| crystal | space group | system | functional | remark | result |
|---|---|---|---|---|---|
| intermetallic SrPd₂Al | Pmmn, #59 | - | mBEEF | - | D(E) averaged from about 0.2 eV below to about 0.2 eV above E_F 0.322 states/eV per atom |
| intermetallic TaRuAgNi | Pmmm, #47 | - | DFT (PBEsol) | - | D(E) averaged from about 0.2 eV below to about 0.2 eV above E_F 0.222 states/eV per atom; average Fermi velocity 3.684 10⁵ m/s; Hill-averaged shear modulus G_H 106.2 GPa; E_VRH 276.7 GPa; free-carrier plasma energy averaged over all directions 2.699 eV; orientationally averaged ρλ figure of merit 36.92 10⁻¹⁶ Ω m² |
| intermetallic Fe₃Co₄ | I4/mmm, #139 | (001) facet, 9.8 Å film | AM05 | - | D(E) averaged from about 0.2 eV below to about 0.2 eV above E_F 0.539 states/eV per atom; spin polarization around the Fermi energy -39.34 %; maximum local spin moment 2.645 μ_B |
| intermetallic Ag₄Cu₅ | P-1, #2 | - | r2SCAN+rVV10 | - | D(E) averaged from about 0.2 eV below to about 0.2 eV above E_F 0.266 states/eV per atom |
| intermetallic Fe₅Tl | P4/mmm, #123 | - | HSE06 hybrid DFT | - | D(E) averaged from about 0.2 eV below to about 0.2 eV above E_F 0.352 states/eV per atom; spin polarization around the Fermi energy -37.37 %; maximum local spin moment 2.955 μ_B |
| Ba₂SiSnZn₂ | P-6m2, #187 | - | DFT (PBEsol) | - | D(E) averaged from about 0.2 eV below to about 0.2 eV above E_F 0.329 states/eV per atom; Hill-averaged shear modulus G_H 27.88 GPa; E_VRH 69.14 GPa; c11 89.77 GPa; c12 29.85 GPa; c13 26.02 GPa |
| Ti3Nb2 | I4/mmm | - | OFR2 | - | D(E) averaged from about 0.2 eV below to about 0.2 eV above E_F 1.713 states/eV per atom |
| intermetallic YZrAg₂ | Amm2, #38 | - | HISS | - | D(E) averaged from about 0.2 eV below to about 0.2 eV above E_F 0.913 states/eV per atom; average Fermi velocity 2.290 10⁵ m/s |
| intermetallic PtCu₃ | I4/mmm, #139 | (100) facet, 9.3 Å film | DFT (PBEsol) | doubtful | D(E) averaged from about 0.2 eV below to about 0.2 eV above E_F 0.306 states/eV per atom |
| intermetallic PtCu₂In | I-4m2, #119 | - | HSE06 hybrid DFT | - | D(E) averaged from about 0.2 eV below to about 0.2 eV above E_F 0.271 states/eV per atom; average Fermi velocity 10.47 10⁵ m/s |
| intermetallic CuZn | Pmmn, #59 | - | HISS | doubtful: it relaxed to a cell whose proportions differ from the given one's by over 8% | D(E) averaged from about 0.2 eV below to about 0.2 eV above E_F 0.192 states/eV per atom; average Fermi velocity 14.76 10⁵ m/s |
| face-centered cubic Pt | - | -3.6% uniaxial strain along [001] | DFT (PBEsol) | - | D(E) averaged from about 0.2 eV below to about 0.2 eV above E_F 1.785 states/eV per atom; average Fermi velocity 4.230 10⁵ m/s; strain energy E_s 7.370 meV/atom; σ_uniaxial (tensile > 0) -4.243 GPa |
| intermetallic Ta₈Cr | I4/mmm, #139 | - | HSE12s | - | D(E) averaged from about 0.2 eV below to about 0.2 eV above E_F 1.027 states/eV per atom |
| BAl3N3Sb | P3m1 | - | r2SCAN+rVV10 | - | D(E) averaged from about 0.2 eV below to about 0.2 eV above E_F 0.143 states/eV per atom |
| intermetallic V₃Fe | Pm-3n, #223 | - | DFT (PBEsol) | doubtful | D(E) averaged from about 0.2 eV below to about 0.2 eV above E_F 0.759 states/eV per atom |
| Ba2NiSeO6 | Fm-3m | - | DFT (PBEsol) | not the ground state | D(E) averaged from about 0.2 eV below to about 0.2 eV above E_F 0.501 states/eV per atom; spin polarization around the Fermi energy -89.66 %; Hill-averaged shear modulus G_H 65.11 GPa; E_VRH 168.8 GPa; c11 184.6 GPa; c12 115.3 GPa |